Simulation summary

With r²SCAN+U, we obtain for GeV2O4F2 in Pnma an entropy of lattice vibrations at 50 K of 6.3 J/(mol K), an entropy of lattice vibrations at 100 K of 30.6 J/(mol K), an entropy of lattice vibrations at 200 K of 95.4 J/(mol K), an entropy of lattice vibrations at 298 K of 153.9 J/(mol K), an entropy of lattice vibrations at 600 K of 286.2 J/(mol K) and an entropy of lattice vibrations at 1000 K of 394.2 J/(mol K).
With r2SCAN, we obtain for thallium platinum selenide (TlPt2Se3) in P-3m1 a constant-volume heat capacity at 50 K of 60.0 J/(mol K), a constant-volume heat capacity at 100 K of 106.2 J/(mol K), a constant-volume heat capacity at 200 K of 135.6 J/(mol K), a constant-volume heat capacity at 298 K of 142.8 J/(mol K), a constant-volume heat capacity at 600 K of 148.2 J/(mol K) and a constant-volume heat capacity at 1000 K of 148.8 J/(mol K).
With r2SCAN, we obtain for intermetallic Ti3Pt4Zn2 in C2/m a distance to the convex hull of 83 meV atom⁻¹, an E_coh of 5.22 eV atom⁻¹, an electronic density of states at the Fermi level N(E_F) of 0.72 per eV per atom, a Sommerfeld parameter γ from the bare DOS at E_F of 15.30 mJ/(mol K²), a density ρ of 12.44 g/cm³ and a formation energy per atom including spin-orbit coupling of -0.791 eV atom⁻¹.
With PBEsol+DMFT, we obtain for the (110) surface of intermetallic ScIrCoIn in F-43m (4.4 Å thin film) a Sommerfeld constant of 29.492 mJ/(mol K²).
With r2SCAN, we obtain for Sr2MgGa7 in P-4m2 a distance to the convex hull of 0.0 meV atom⁻¹, an E_coh of 2.99 eV atom⁻¹, an electronic density of states at the Fermi level N(E_F) of 0.22 per eV per atom, a Sommerfeld parameter γ from the bare DOS at E_F of 5.2 mJ/(mol K²) and a density ρ of 5.33 g/cm³.
Calculations on BaCu2BSe4 in I-42m with r2SCAN yield a distance to the convex hull of 70 meV atom⁻¹, an E_coh of 3.98 eV atom⁻¹, an electronic density of states at the Fermi level N(E_F) of 0.60 per eV per atom, a Sommerfeld parameter γ from the bare DOS at E_F of 11.36 mJ/(mol K²) and a density ρ of 5.68 g/cm³.
Calculations on Ba2MnN3 in P-1 with PBEsol+DMFT yield a Sommerfeld constant of 8.298 mJ/(mol K²).
Calculations on ScSbO4 in Cmmm with r²SCAN, quasi-harmonic to first order, at constant pressure, with the electrons' part, if any yield a r2SCAN isobaric heat capacity at 300 K of 110.4 J/(mol K).
With r2SCAN, we obtain for intermetallic Sr2ScRh4Sn3 in P-4m2 a distance to the convex hull of 47 meV atom⁻¹, an E_coh of 4.66 eV atom⁻¹, an electronic density of states at the Fermi level N(E_F) of 0.46 per eV per atom, a Sommerfeld parameter γ from the bare DOS at E_F of 10.8 mJ/(mol K²), a density ρ of 7.43 g/cm³ and a formation energy per atom including spin-orbit coupling of -0.744 eV atom⁻¹.
Calculations on titanium tungsten silicide (TiWSi4) in F222 with PBEsol+DMFT yield a Sommerfeld constant of 4.578 mJ/(mol K²).
With PBEsol+DMFT, we obtain for intermetallic Nb2V3Ni in R-3m a Sommerfeld constant of 20.904 mJ/(mol K²).
With r2SCAN, we obtain for intermetallic Sr2CaPt in Pnma a distance to the convex hull of 33 meV atom⁻¹, an E_coh of 3.41 eV atom⁻¹, an electronic density of states at the Fermi level N(E_F) of 0.61 per eV per atom, a Sommerfeld parameter γ from the bare DOS at E_F of 5.72 mJ/(mol K²), a density ρ of 4.81 g/cm³ and a formation energy per atom including spin-orbit coupling of -0.544 eV atom⁻¹.